{"compound": "Br₃CF₃Si", "space_group": "C2/m", "system": "on the lattice of CCl3F3Si", "method": "r2SCAN+D3(BJ)", "calculated electronic band gap [eV]": 4.92}